Computed values

crystal & symmetry & functional & density-of-states mass of conduction electrons [m_0] & N$_{c}$ at 300 K [cm^-3] & m$_{h}$* [m_0] & effective hole mass for density of states calculations [m_0] & 300 K effective density of valence-band states N$_{V}$ [cm^-3] & VB1–VB2 splitting in the spin channel of the VBM [eV] \\
\hline
Ca$_{2}$Na$_{2}$F$_{7}$ & No. 115 & r²SCAN & 3.3 & 1.5e+20 & 15 & 13 & 1.2e+21 & 0.00 \\